InGaAs₂ (indium gallium arsenide) (space group P3m1)
functional: PET-OMat-S (machine-learned potential)
volume of the unit cell: 107.1 Å³
number of formula units Z: 1
volume per atom: 26.77 Å³

Ti-W compound Ti₂W (space group I4/mmm)
functional: vdW-DF2
unit cell volume: 104.6 Å³
number of atoms in the cell: 6